Simulation summary

| Formula | Space group | System | Theory | Remark | Half the trace of the surface stress tensor (tensile positive) [N/m] |
|---|---|---|---|---|---|
| SmSF | P4/nmm | (100) surface, ending in SmSF over SmSF | r2SCAN | 4f levels left out | 0.6 |
| NiAs-type PtSn | P63/mmc | (0001) surface, ending in half a plane of Sn over Pt | r2SCAN | - | 1.2 |
| Rb3Au7 | #65 | (110) face, outermost layer a half-occupied layer of RbAu, subsurface Rb | r2SCAN | - | 0.5 |
| ordered Cd0.25Zn0.75S | #215 | (100) face, outermost layer a half-occupied layer of Zn, subsurface 2 S | r2SCAN | - | -0.4 |